DFT results

According to HISS, the (110) surface of LaCu2F6 (C2/m) (11.1 Å film) has a calculated bandgap energy of 0.00 eV.

At the HSE06 level, orthorhombic In3SbTe2 (Immm, orthorhombic) shows a calculated bandgap energy of 0.00 eV.

According to HSE06, Ta2ZrWC2 (P3m1) (on the lattice of Ta2NbWC2) has a calculated bandgap energy of 0.00 eV.

According to r2SCAN, FeCoPd4 (P4/mmm) has a calculated bandgap energy of 0.00 eV.

According to HSE03, trigonal Sc3As2Se (P-3m1, trigonal) has a calculated bandgap energy of 0.00 eV.

According to HSE06, tetragonal Sc2TiSiC (P4/mmm, tetragonal) has a calculated bandgap energy of 0.00 eV.

At the HSE06 level, cubic AgCu3Ta4O12 (Im-3, cubic) shows a calculated bandgap energy of 1.24 eV.

At the HSE06 level, cubic BaMn3Cr4O12 (Im-3, cubic) shows a calculated bandgap energy of 0.00 eV.

At the PBEsol level, tetragonal perovskite BaTiO3 shows a calculated bandgap energy of 1.84 eV. Experiment gives it a band gap of 3.3 eV (tetragonal).

According to WC, cubic NbOs3 (Pm-3m, cubic) has a calculated bandgap energy of 0.00 eV.

At the HSE06 level, monoclinic Na2CeCdSe4 (P2/m, monoclinic) shows a calculated bandgap energy of 1.49 eV.

According to HSE06, rhombohedral Li2MnGe3O8 (R-3m, rhombohedral) has a calculated bandgap energy of 2.89 eV.

At the HSE06 level, trigonal SrMg2Sb2 (P-3m1, trigonal) shows a calculated bandgap energy of 1.51 eV.

According to r2SCAN, tetragonal PbHg2Zn2Se5 (I-4m2, tetragonal) has a calculated bandgap energy of 0.81 eV.

According to r2SCAN, ZnBe2S3 (Cmc21) has a calculated bandgap energy of 4.12 eV.

At the r2SCAN level, triclinic Ag2Zn2Mo3O12 (P1, triclinic) shows a calculated bandgap energy of 2.47 eV.

At the r2SCAN level, rhombohedral La2Mg2Co15 (R-3m, rhombohedral) shows a calculated bandgap energy of 0.00 eV.

At the optB86b-vdW level, rhombohedral ordered Si0.5Ge0.1Sn0.4 (R3m, rhombohedral) (at 2 GPa) shows a calculated bandgap energy of 0.00 eV.

At the r2SCAN+D3(BJ) level, tetragonal B2NP (P-4m2, tetragonal) (+1.5% biaxial strain in the (110) plane) shows a calculated bandgap energy of 1.37 eV.

According to HSE06, monoclinic CrRu2(100) (C2/m, monoclinic) (13.9 Å film) has a calculated bandgap energy of 0.00 eV.

According to HSE06, Mg4OSe3 (Pmn21) has a calculated bandgap energy of 3.10 eV.

According to r2SCAN, rhombohedral NbCr2C2 (R-3m, rhombohedral) has a calculated bandgap energy of 0.00 eV.

At the HSE06 level, tetragonal MgZnSnO4 (P4122, tetragonal) shows a calculated bandgap energy of 3.99 eV.

At the HSE06 level, monoclinic ZnHg4Se2Te3 (Cm, monoclinic) shows a calculated bandgap energy of 0.00 eV.